Computed values

MnInGaBr4 (space group P2_1/m)
functional: r2SCAN+U+rVV10
mean Mn spin magnetic moment including the spin polarization it induces: 5 μB

Tm7ScTa8C16 (space group P-1)
functional: r²SCAN
ρ: 11.81 g/cm³
decomposition energy ΔEd (compound minus competing phases): 5 meV per atom
total DOS at the Fermi energy: 0.14 per eV per atom

Au2Ga2Te3Se (space group C2)
functional: vdW-DF3-opt2
V/N: 29.0 Å3/atom

Mg2Ga2(CN2)5 (space group P1)
functional: r2SCANh
calculated VBM–CBM gap: 4.19 eV

non-crystalline HfSiO4, substitutional C on the Si site
functional: HSE
remark: this method failed its lab check; a learned potential made the glass
site-to-site spread (1σ) of the (0/-2) transition level above the valence band maximum: 0.34 eV

KTaO3/PbHf0.25Ge0.75O3 heterostructure on KTaO3(001)
functional: a dielectric-dependent hybrid + SOC
remark: this method failed a lab check: barrier for electrons
conduction-band edge of PbHf0.25Ge0.75O3 above that of KTaO3: 0.021 eV

Mo3Co2Cu3 (space group R32), using the Mo3Rh2Cu3 cell parameters
functional: vdW-DF-cx
calculated VBM–CBM gap: 0.00 eV

orthorhombic tridymite (SiO2) (space group C2221), -2% biaxial strain in the (100) plane
functional: HSE06+BSE
exciton binding energy (lowest direct state): 1.322 eV
n_BSE(589 nm): 1.557
observed: unstrained SiO2 (amorphous): refractive index 1.46 (infrared); unstrained SiO2 (α-quartz, P3121): exciton binding energy 0.6 eV (single crystal, approximate, absorption edge minus first exciton peak)

MnGeP2 (space group I-42d)
functional: r²SCAN
V/N: 20.6 Å3/atom

HfTaPt4 (space group C2/m)
functional: r²SCAN
E_f: -0.98 eV/atom

Yb(HF)(BF4)2F (space group P2_1/m)
functional: r²SCAN
size of the spin moment per ytterbium atom with spin-orbit interaction included: 0.89 μB
total spin magnetic moment with spin-orbit coupling: 0.92 μB per formula unit

Ca5GaGe2 (space group I4/mcm)
functional: r²SCAN
electric field gradient Vzz at Ga: -3.46 ×10²¹ V/m²
quadrupole asymmetry parameter for gallium: 0.00
magnitude of CQ(Ga): 14.3 MHz
highest nuclear quadrupole resonance frequency of gallium: 7.16 MHz
electric field gradient Vzz at Ge: 9.42 ×10²¹ V/m²
quadrupole asymmetry parameter for germanium: 0.83

ordered Ga0.5Al0.5O (space group R-3m), uniaxially strained by -2.4% along [1-100]
functional: PET-MAD-S 1.6 (machine-learned potential)
V/N: 10.1 Å3/atom

double perovskite Ca2InOsO6, T = 600 K
functional: r²SCAN
phonon thermal conductivity: 2.9 W/mK
lattice thermal conductivity κl in the absence of isotopic disorder: 2.9 W/mK
κph with boundary scattering for 100 nm grains: 2.5 W/mK
lattice thermal diffusivity αL: 0.92 mm²/s
ρc_v: 3.17 MJ/(m³ K)
heat-capacity-weighted relative anharmonic linewidth (% of phonon frequency): 5.3

ZnSnSb2 (space group I-42d), Si substituting for Sn, 1 in 8
functional: HSE
remark: doubtful: it includes the strain energy of another functional's geometry
substitutional energy: 0.47 eV

Zn3InGaO6 (space group R3m)
functional: r²SCAN
∂Eg/∂p: 17.0 meV/GPa
calculated change in band gap per unit volumetric strain: -2.85 eV
calculated direct-gap volume deformation potential aV: -2.85 eV
bulk modulus: 168 GPa